Computed values

## MoPt3Se5Te3 (P3m1)
rev-vdW-DF2 results
volume of the conventional unit cell: 269.2 Å³
number of formula units Z: 1

## Ga₄Al₂N₅P (P3m1, #156)
PET-OMAD-S (machine-learned potential) results
volume of the conventional unit cell (12 atoms): 146.8 Å³
volume per atom: 12.23 Å³

## CaSi(BO3)2 (R-3)
HSE06 hybrid DFT results
volume of the conventional unit cell (hexagonal axes, Z = 3): 283.2 Å³

## MgIn₂S₄ (I4̄, #82)
PET-MAD-S 1.6 (machine-learned potential) results
volume of the conventional unit cell: 357.6 Å³
number of atoms in the cell: 14

## Ta2GaB (P63/mmc)
r2SCAN meta-GGA results
volume of the conventional unit cell: 118.7 Å³
number of atoms in the cell: 8
volume per atom: 14.84 Å³

## SnAs₂O₇ (R3̄, #148)
r2SCAN+rVV10 results
volume of the conventional unit cell (hexagonal axes): 451.8 Å³
number of atoms in the cell: 30

## AgTaS₃ (Cmcm, #63)
r2SCAN meta-GGA results
volume of the conventional unit cell (20 atoms): 372.6 Å³
volume per atom: 18.63 Å³

## TaNbAsP (Pmm2, #25)
HSE12s results
volume of the conventional unit cell: 130.9 Å³
number of formula units Z: 2

## Ni₄InGa (P6̄m2, #187)
DFT-LDA results
volume of the conventional unit cell: 72.09 Å³
number of atoms in the cell: 6

## CoCuAl₂ (P4mm, #99)
DFT (PBEsol) results
volume of the conventional unit cell (Z = 1): 50.41 Å³

## Ta₃Nb₂Ru (Imma, #74)
r2SCAN meta-GGA results
volume of the conventional unit cell (Z = 4): 410.6 Å³

## LaFe4Sb12 (Im-3)
DFT (PBE) results
volume of the conventional unit cell (Z = 2): 775.9 Å³

## NbCu₂Pt (P4/mmm, #123)
LAK results
volume of the conventional unit cell: 60.24 Å³
number of atoms in the cell: 4

## AgCuAl (R3m)
EAM (force field) results
volume of the conventional unit cell (hexagonal axes, Z = 3): 137.8 Å³

## Ba₂SeSI₂ (C2, #5)
DFT (PBEsol) results
volume of the conventional unit cell: 435.1 Å³
number of formula units Z: 2
volume per atom: 36.26 Å³

## LiTaNb₂N₄ (Pnnm, #58)
r2SCAN meta-GGA results
volume of the conventional unit cell (Z = 2): 162.2 Å³